Simulation summary

LaAg2AlPb in I4mm, I4mm order with 100% unlike pairs | r2SCAN | volume 23.7 Å3/atom
Sc4S3 in Cmmm | PBEsol | volume 18.6 Å3/atom
cubic In3 O4 in Fd-3m, No. 227 | r2SCAN | volume 14.2 Å3/atom
rhombohedral In1 S3 Sc1 in R3m, No. 160 | optB86b-vdW | volume 23.2 Å3/atom
tetragonal Cr3 Si5 Zr2 in P-4m2, No. 115 | r2SCAN | volume 15.1 Å3/atom
orthorhombic Mo2 Rh1 in Cmme, No. 67 | GAM | volume 15.3 Å3/atom
monoclinic Au1 In1 Te4 in C2/m, No. 12 | PBEsol | volume 27.5 Å3/atom
Ba2LaRu0.75Bi0.25O6 in P-1, No. 2, random solid solution | r2SCAN | volume 16.0 Å3/atom
tetragonal Ga1 Ge4 Ni3 Y2 in P-4m2, No. 115 | r2SCAN | volume 16.3 Å3/atom
rhombohedral Ag1 Al3 B4 O12 in R32, No. 155 | r2SCAN | volume 8.9 Å3/atom
ThRu4As10P2 in Pmmm | r2SCAN | volume 17.8 Å3/atom
tetragonal Fe1 Ir4 in I4/m, No. 87 | BLYP (remark: not the ground state) | volume 14.8 Å3/atom